According to r2SCAN+rVV10, Sb2SiTe5 (P-3, no. 147) has a calculated density of 5.83 g cm⁻³, a decomposition energy (negative if stable) of 25 meV/atom, an energy of cohesion of 2.97 eV/atom and a total density of states (TDOS) at E_F of 0.28 per eV per atom.
According to DFT (r2SCAN), LiBaNpO5 (C2/c, no. 15) has a calculated density of 5.95 g cm⁻³.
According to r2SCAN+rVV10, Bi3Te2S2 (R-3m, no. 166) has a calculated density of 7.49 g cm⁻³, an energy of cohesion of 2.96 eV/atom and a total density of states (TDOS) at E_F of 0.34 per eV per atom.
According to r2SCAN+U, BaSr2Cr2O8 (C2) has a calculated density of 4.86 g cm⁻³.
According to DFT (r2SCAN), YZr4Ru5 (P4/mmm, no. 123) has a calculated density of 8.95 g cm⁻³, a decomposition energy (negative if stable) of -5 meV/atom, an energy of cohesion of 6.50 eV/atom and a total density of states (TDOS) at E_F of 0.26 per eV per atom.
At the hybrid DFT (HSE06) level, BaSrMgS2I2 (Cmmm, no. 65) shows a calculated density of 4.370 g cm⁻³, a mean distance to the closest neighbouring atom of 2.869 Å, a lattice parameter a of 7.016 Å, a b of 17.52 Å and a lattice parameter c of 7.013 Å.
According to DFT-PBEsol, NaCaNi2H6 (Fm-3m) has a calculated density of 3.87 g cm⁻³, a decomposition energy (negative if stable) of -23 meV/atom and a total density of states (TDOS) at E_F of 0.16 per eV per atom.
At the r2SCAN+rVV10 level, LaSc3O6 (P2_1/c, no. 14) (ISPIN = 1) shows a calculated density of 4.81 g cm⁻³ and an energy of cohesion of 7.26 eV/atom.
At the r2SCAN+rVV10 level, amorphous Sb33In11Se56 (remark: a learned potential made the glass) shows a mass density (ρ) of 5.399 g cm⁻³, a Young's modulus E of 24.383 GPa, a CN_avg of 2.943, a mean bond distance of 2.693 Å and a formation energy of -0.270 eV/atom.
At the DFT (r2SCAN) level, glassy Co82Cr6B12 (at.%) (remark: a learned potential made the glass) shows a mass density (ρ) of 8.429 g cm⁻³, a CN_avg of 12.395, a mean bond distance of 2.457 Å and a formation energy of 0.106 eV/atom.
At the r2SCAN+rVV10 level, As41S59 glass (at.%) (remark: a learned potential made the glass) shows a mass density (ρ) of 3.142 g cm⁻³, a Young's modulus E of 14.546 GPa, a CN_avg of 2.410, a mean bond distance of 2.286 Å and a formation energy of -0.069 eV/atom.
At the r2SCAN+rVV10 level, amorphous Sb37Ge27Te36 (remark: a learned potential made the glass) shows a mass density (ρ) of 5.80 g cm⁻³.